DFT results

formula, space group, theory, result
GaAlNAs, P3m1, r²SCAN, cell volume V (4 atoms) 66.13 Å³
Pd2GeSi, P21/m, MACE-MPA-0 (machine-learned potential), cell volume V 124.3 Å³; number of formula units Z 2; volume per atom 15.54 Å³
Ta2MoO8, Cmm2, PET-OMat-S (machine-learned potential), cell volume V (22 atoms) 311.2 Å³
La2MoO6, I-42m, r²SCAN, cell volume V 298.1 Å³; number of atoms in the cell 18
Ga3Al2As4Sb, Imm2, HSE, cell volume V (20 atoms) 482.2 Å³
chalcopyrite LiInSe2, I-42d, GGA-PBEsol, cell volume V (Z = 4) 413.5 Å³
MnHg2In4Sn2, P2/m, r²SCAN, cell volume V 228.9 Å³; number of formula units Z 1
NaHF2, R-3m, GGA-PBE, "cell volume V (hexagonal axes, Z = 3) 150.0 Å³; volume per atom 12.50 Å³"